DFT results

At the MACE-MPA-0 (machine-learned potential) level, Rb2NiTe2 in Immm shows a unit-cell volume (Z = 2) of 348.9 Å³ and a volume per atom of 34.89 Å³.

According to r2SCAN, KSnH in P21/m has a volume of the conventional unit cell (Z = 2) of 166.1 Å³.

At the SevenNet-l3i5+D3(BJ) (machine-learned potential) level, rutile SnO2 in P42/mnm shows a unit cell volume (6 atoms) of 74.42 Å³.

At the HSE06 level, NbV2Zn3 in C2/m shows a cell volume of 171.6 Å³ and a number of formula units Z of 2.